monoclinic HfO2 (space group P21/c), Nb on Hf's site next to a vacancy of Hf by r2SCAN (remark: the host may rearrange around Nb_Hf–v_Hf(0); Nb_Hf–v_Hf can rearrange into a lower defect) => metastable (0/−) defect level above the top of the valence band 1.17 eV
Ca2SF2 (space group P-3m1), at 600 K by r2SCAN => a-axis lattice thermal conductivity 2.9 W/(m·K), lattice thermal conductivity along the b axis 2.9 W/(m·K), c-axis phonon thermal conductivity kph 3.7 W/(m·K)
Sr-Zn-Ga-Sn compound Sr₂Zn₃Ga₄Sn (space group No. 115) by r2SCAN => electronic DOS at the Fermi energy 0.27 per eV per atom
CoInTeO6 (space group P312), electrons by HSE06+SOC => S at carrier concentration 1e+18 cm⁻³ and T = 600 K -444 uV/K, S at carrier concentration 1e+19 cm⁻³ and T = 600 K -250 uV/K, S at carrier concentration 1e+20 cm⁻³ and T = 600 K -91 uV/K